First-principles data

According to hybrid DFT (HSE06), BeCd$_{4}$Se$_{2}$Te$_{3}$ (Imm2, No. 44) (remark: without LO-TO splitting) has a highest zone-center phonon frequency of 441 cm⁻¹.

According to hybrid DFT (HSE06), WNiAs$_{2}$ (P6$_{3}$/mmc, No. 194) (on the lattice of NiWP2) has an elastic constant C33 of 467.2 GPa, an elastic constant C44 of 228.4 GPa, a Poisson's ratio (Hill average) of 0.318, a longitudinal speed of sound in a polycrystal of 6.342 km/s, a transverse speed of sound in a polycrystal of 3.279 km/s and an elastic Debye temperature of 461.9 K.

At the DFT (r2SCAN) level, AcLuS$_{3}$ (Cmcm, No. 63) shows an energy above hull of 16 meV/atom, a cohesive energy of 5.81 eV/atom, a density of 6.67 g/cm³ and a formation energy with spin-orbit coupling of -2.460 eV/atom.

According to DFT (PBEsol), SrGeNb2O8 (C2/m) (-2% biaxial strain in the (001) plane) has a lowest optical phonon at the zone centre (negative if imaginary) of 46.04 cm⁻¹.

At the the RPA on the volume (on r²SCAN's orbitals) level, In2GeS (I-42d) shows a volume by the RPA of 27.15 Å³ per atom.

According to rVV10, ordered TiSe$_{1.5}$Te$_{0.5}$ (R3m, No. 160) has a density of 5.290 g/cm³, a mean distance to the nearest neighbour of 2.637 Å, a lattice constant a of 3.594 Å, a lattice constant c of 38.75 Å and a mean distance from the Ti site to its 6 nearest neighbours of 2.661 Å.

At the r²SCAN+SOC level, electrons in γ-P3N5 (Imm2) shows a highest power factor over relaxation time (300 K) of 13 ×10¹⁰ W/(m K² s), a highest power factor over relaxation time (600 K) of 24 ×10¹⁰ W/(m K² s) and a highest power factor over relaxation time (900 K) of 34 ×10¹⁰ W/(m K² s).

At the r²SCAN+rVV10 level, C22H18CuEr2N2O18 (#2) shows a mean spins with what they induce (Cu) of 1 μB.

According to PBEsol+DMFT, a (110) slab of TiWO$_{4}$ (I4$_{1}$md, No. 109) (7.1 Å film) has a largest lasting moment of a d shell in the paramagnet of 0.110 μB and a largest instantaneous moment of a d shell of 1.287 μB.

At the DFT (r2SCAN) level, rosiaite-type CaSb$_{2}$O$_{6}$ shows a strongest infrared line of 524 cm-1, a strongest infrared line's intensity of 2445 km/mol, a total infrared intensity of 5615 km/mol and a highest polar longitudinal frequency of 707 cm-1.

At the DFT (r2SCAN) level, Zn$_{2}$Ni$_{5}$Ge (I4/mmm, No. 139) (remark: metallic, and in good metals electrons carry most of the heat) shows a bulk over shear modulus of 2.61, a longitudinal sound speed of 5.58 km/s, a transverse sound speed of 2.81 km/s, a mean sound speed of 3.15 km/s, a Debye temperature of 418 K and a minimum lattice thermal conductivity of 1.2 W/(m K).

According to DFT (r2SCAN), CrV$_{2}$Si (Ama2, No. 40) has a mean interband ε2 from 800 to 2500 nm of 55.

At the r²SCAN+SOC level, Pt$_{4}$Co (I4/mmm, No. 139) shows a spin magnetisation of 0.55 T.

At the r²SCAN+rVV10 level, Cs2NiMnS4 (Fddd) shows a quadrupole coupling size (Ni) of 6.65 MHz, a highest NQR line (Ni) of 3.35 MHz, a field gradient Vzz (Mn) of -0.90 ×10²¹ V/m², a field gradient's asymmetry (Mn) of 0.38, a quadrupole coupling size (Mn) of 7.19 MHz and a highest NQR line (Mn) of 2.10 MHz.

At the r²SCAN+rVV10 with HSE06 band edges level, the monoclinic As$_{2}$Te$_{3}$(100)/orthorhombic KO(111) heterojunction shows a valence offset (film less substrate) of 0.147 eV and a conduction offset (film less substrate) of -3.43 eV.

According to DFT (r2SCAN), BiPd$_{2}$Y$_{2}$ (P4/mbm, No. 127) has a states at Fermi level with spin-orbit coupling of 0.64 per eV per atom.

According to r²SCAN+rVV10, the (100) surface of CdZn4Te4Se (Imm2) (ending in CdZn4Te4Se over CdZn4Te4Se, from the bulk band edges) has a surface electron affinity of 3.9 eV.

At the DFT (r2SCAN) level, NbDySrBaO$_{6}$ (P-1, No. 2) shows a nearest neighbours (Nb–O) of 1.99 Å, a nearest neighbours (Dy–O) of 2.23 Å, a nearest neighbours (Sr–O) of 2.58 Å and a nearest neighbours (Ba–O) of 2.74 Å.

At the DFT (r2SCAN) level, Ba2B2O5 (P-1) shows a strongest infrared line of 1346 cm-1, a strongest infrared line's intensity of 2713 km/mol, a total infrared intensity of 6940 km/mol and a highest polar longitudinal frequency of 1470 cm-1.

At the DFT (r2SCAN) level, PtNiFe (C2, No. 5) shows a calculated band gap with spin-orbit coupling of 0.00 eV.

At the r²SCAN+rVV10 level, NaRb$_{2}$BAs$_{2}$ (C2/m, No. 12) shows a calculated least direct gap of 1.92 eV.

According to RPBE, a (01-11) slab of Cu$_{2}$TiAs$_{2}$ (P-3m1, No. 164) (slab: large) has an adsorption energy of H by RPBE of 0.59 eV, an adsorption energy of CO by RPBE of -0.61 eV and an adsorption energy of H less that of CO by RPBE of 1.20 eV.

According to DFT (r2SCAN), MnCa$_{2}$As$_{2}$ (Ibam, No. 72) has a vibrational free energy (50 K) of 29 meV/atom, a vibrational free energy (100 K) of 25 meV/atom, a vibrational free energy (200 K) of 5 meV/atom, a vibrational free energy (298 K) of -25 meV/atom, a vibrational free energy (600 K) of -162 meV/atom and a vibrational free energy (1000 K) of -404 meV/atom.

At the DFT (r2SCAN) level, Mg$_{11}$Cu$_{2}$S$_{12}$ (R-3m, No. 166) shows a net magnetic moment of 0.0 μB per atom.

At the DFT (r2SCAN) level, BiIn$_{7}$Cs$_{2}$ (P-4m2, No. 115) shows an absorption of a small sphere in water (400 to 700 nm) of 18 μm²/μm³ and an absorption of a small sphere in water (700 to 1350 nm) of 5.8 μm²/μm³.

According to DFT (r2SCAN), SnAlSbO$_{6}$ (P312, No. 149) has a net magnetic moment of 0.0 μB per atom.

At the r²SCAN+U level, CrRaP$_{2}$O$_{7}$ (P-1, No. 2) shows a mean spins with what they induce (Cr) of 4 μB.

According to DFT (r2SCAN), 193Ir Mössbauer spectroscopy of In$_{3}$IrSr$_{3}$Ge$_{2}$ (P-62m, No. 189) has an isomer shift against Ir metal (Ir) of -0.07 mm/s.

According to DFT (r2SCAN), CuAg$_{2}$PS$_{4}$ (I-4, No. 82) (remark: signs depend on the cell's orientation) has a Pockels coefficient (r63) of -2.15 pm/V, a Pockels coefficient (r13) of -1.79 pm/V, a Pockels coefficient (r41) of -1.42 pm/V and a Pockels coefficient (r51) of -1.19 pm/V.

At the SevenNet-0 (machine-learned potential) level, La$_{2}$AsTe (R3m, No. 160) shows a volume of 33 Å³ per atom.

At the DFT (r2SCAN) level, FeNi5Zn2 (I4/mmm) (remark: metallic, and in good metals electrons carry most of the heat) shows a bulk over shear modulus of 2.16, a longitudinal sound speed of 5.81 km/s, a transverse sound speed of 3.11 km/s, a mean sound speed of 3.47 km/s, a Debye temperature of 461 K and a minimum lattice thermal conductivity of 1.3 W/(m K).

At the DFT (PBEsol) level, Al$_{5}$ScN$_{6}$ (P3m1, No. 156) (-1.5% biaxial strain in the (0001) plane) shows a lowest optical phonon at the zone centre (negative if imaginary) of 75.12 cm⁻¹, a mean lattice thermal conductivity at 300 K of 107.6 W/(m K), a lattice thermal conductivity across the c axis at 300 K of 142.5 W/(m K) and a mean lattice thermal conductivity at 300 K with a single isotope of each element of 107.7 W/(m K).